When L12 ScGa3 ((111) plane strained biaxially by -2.25%, remaining dimensions unchanged) is calculated with PET-OMAD-S (machine-learned potential), the lowest optical phonon frequency at Γ (imaginary shown as negative) is 135.1 cm⁻¹. We ran PBEsol on TiTaW2 in #123 and found that its lowest optical phonon frequency at Γ (imaginary shown as negative) is 116.3 cm⁻¹. When AlB2-type niobium diboride in #191 (+1% [0001] uniaxial strain) is calculated with PBEsol, the lowest optical phonon frequency at Γ (imaginary shown as negative) is 429.0 cm⁻¹ and the 300 K electron mean free path is 7.262 nm. When Ti3AlGe in Pm-3m is calculated with PBE, the lowest optical phonon frequency at Γ (imaginary shown as negative) is -120.9 cm⁻¹. We ran PET-OMAD-S (machine-learned potential) on BPSe4 in #82 and found that its lowest optical phonon frequency at Γ (imaginary shown as negative) is 69.04 cm⁻¹, its direction-averaged lattice contribution to the thermal conductivity at room temperature is 4.695 W/mK, its κph(300 K) perpendicular to the c axis is 4.438 W/mK, its lattice thermal conductivity κL along c at room temperature is 5.207 W/mK and its average lattice thermal conductivity of the isotopically pure crystal at room temperature is 4.838 W/mK. We ran r2SCAN on ZrWC2 in P-6m2 and found that its lowest optical phonon frequency at Γ (imaginary shown as negative) is 161.6 cm⁻¹, its phonon resistivity ρph perpendicular to c at room temperature is 33.73 micro-ohm cm, its phonon resistivity ρph parallel to c at room temperature is 17.81 micro-ohm cm, its total EPC strength λ is 0.326 and its 300 K electron mean free path is 13.14 nm. When Si5Sn in R32 is calculated with PET-MAD-S 1.6 (machine-learned potential), the lowest optical phonon frequency at Γ (imaginary shown as negative) is 76.94 cm⁻¹. We ran optB88-vdW on Ba2N (dibarium nitride) in #166 (biaxially strained by +1% in the (0001) plane) and found that its lowest optical phonon frequency at Γ (imaginary shown as negative) is 65.41 cm⁻¹. When CdI2-type rhodium ditelluride is calculated with PBEsol, the lowest optical phonon frequency at Γ (imaginary shown as negative) is 117.4 cm⁻¹. When TiWIrCu in #99 is calculated with PET-OMAD-S (machine-learned potential), the lowest optical phonon frequency at Γ (imaginary shown as negative) is 155.3 cm⁻¹. When B2PSb in #160 (biaxially strained by +2% in the (0001) plane) is calculated with MACE-MPA-0+D3(BJ) (machine-learned potential), the lowest optical phonon frequency at Γ (imaginary shown as negative) is 125.7 cm⁻¹. We ran PBEsol on VZr2N3 in #139 (remark: not the ground state) and found that its lowest optical phonon frequency at Γ (imaginary shown as negative) is 154.6 cm⁻¹. We ran PBEsol on NaInSe2 in #140 and found that its lowest optical phonon frequency at Γ (imaginary shown as negative) is 57.47 cm⁻¹. When NiCuIn in I4mm is calculated with PBEsol, the lowest optical phonon frequency at Γ (imaginary shown as negative) is 152.1 cm⁻¹. We ran MACE-MPA-0 (machine-learned potential) on Ti2TaNbC4 in #123 and found that its lowest optical phonon frequency at Γ (imaginary shown as negative) is 124.9 cm⁻¹. We ran PBEsol on YBi2O4Cl in #123 and found that its lowest optical phonon frequency at Γ (imaginary shown as negative) is 56.72 cm⁻¹, its direction-averaged lattice contribution to the thermal conductivity at room temperature is 7.216 W/mK, its κph(300 K) perpendicular to the c axis is 10.21 W/mK, its lattice thermal conductivity κL along c at room temperature is 1.231 W/mK and its average lattice thermal conductivity of the isotopically pure crystal at room temperature is 7.238 W/mK.